Simulation summary

Crystal, Symmetry, Functional, Result
K3La2BiS6, C2/m, r²SCAN+rVV10, volume of the unit cell 672.5 Å³; number of atoms in the cell 24; volume per atom 28.02 Å³
Ta2Ir5Si, I4/mmm, r2SCAN, volume of the unit cell (128 atoms) 1920 Å³
K2CoMnF6, Fm-3m, r²SCAN+U, unit cell volume 561.6 Å³; number of formula units Z 4
CaSn2Te3, P-3m1, PBEsol, volume of the conventional unit cell 189.2 Å³; number of atoms in the cell 6
chalcopyrite copper indium sulfide, -, r²SCAN+rVV10, volume of the conventional unit cell (Z = 4) 335.0 Å³
Na2CdI4, I-42m, r2SCAN, unit cell volume 650.0 Å³; number of atoms in the cell 14
PbZnSSe, P3m1, PBEsol, unit cell volume (4 atoms) 107.7 Å³
Na2MoO4, Fd-3m, rVV10, volume of the conventional unit cell 758.2 Å³; number of atoms in the cell 56
MoSSe, P-3m1, PBE+D3(BJ), conventional cell volume (6 atoms) 110.9 Å³
FrB3O5, P4_1, r2SCAN, cell volume 566.6 Å³; number of atoms in the cell 36; volume per atom 15.74 Å³
Ba4Ir2O9, P-62m, r2SCAN, unit cell volume 751.5 Å³; number of atoms in the cell 45
Sc2Hf3Zr3N8, Fmmm, r2SCAN, cell volume V (64 atoms) 747.1 Å³